Computed values

1. LiO in P-6m2: r²SCAN lowest Γ-point phonon frequency excluding acoustic modes (imaginary reported as negative) 251.6 1/cm
2. BaCaW2O8 in I-4m2: HSE06 lowest Γ-point phonon frequency excluding acoustic modes (imaginary reported as negative) -35.78 1/cm
3. BaCaHf2O6 in Imm2: MACE-MPA-0 (machine-learned potential) lowest Γ-point phonon frequency excluding acoustic modes (imaginary reported as negative) -58.24 1/cm
4. BaCuAl2 in R-3m: PBEsol lowest Γ-point phonon frequency excluding acoustic modes (imaginary reported as negative) 82.38 1/cm, phonon resistivity ρph perpendicular to c at T = 300 K 24.49 μΩ·cm, phonon-limited electrical resistivity ρc at 300 K 70.89 μΩ·cm, total EPC strength λ 0.660, mean free path le of conduction electrons at 300 K 5.327 nm